Simulation summary

WC predicts that P6 Pd1 Sr1 (space group #12) has a unit cell volume (16 atoms) of 329.2 Å³.

GGA-PBEsol gives Au2 In1 Zr3 (space group #123) a volume of the unit cell of 118.2 Å³, a number of atoms in the cell of 6 and a volume per atom of 19.71 Å³.

r²SCAN predicts that Ca3 Cu4 Sb4 (space group #164) has a cell volume V (Z = 1) of 256.0 Å³.

HSE gives Mg1 N4 Zn5 (space group #5) a conventional cell volume of 227.8 Å³, a number of formula units Z of 2 and a volume per atom of 11.39 Å³.

GGA-PBE predicts that CsCl-type ScRu has a unit cell volume (2 atoms) of 33.15 Å³ and a volume per atom of 16.57 Å³.

GGA-PBE gives Ge6 Mn6 Nd1 (space group #191) a volume of the conventional unit cell (Z = 1) of 193.7 Å³.

GGA-PBE predicts that Fe10 Ga3 La1 (space group #42) has a cell volume of 1570 Å³ and a number of formula units Z of 8.

r²SCAN predicts that KNa4CuO2Te (space group P4/mmm) has a unit cell volume (Z = 1) of 200.2 Å³.

GGA-PBE gives CuIn (space group Pm-3m) a unit cell volume of 35.80 Å³ and a number of formula units Z of 1.

r2SCAN+rVV10 gives AgPuH2Br8 (space group P-1) a volume of the conventional unit cell (12 atoms) of 336.0 Å³.

PET-OMat-S (machine-learned potential) predicts that ScAl3Ga4S12 (space group R3) has a unit cell volume (hexagonal axes, 60 atoms) of 1119 Å³.

PET-OMat-S (machine-learned potential) gives Ag3 Y2 Zr1 (space group #164) a unit-cell volume (6 atoms) of 137.4 Å³.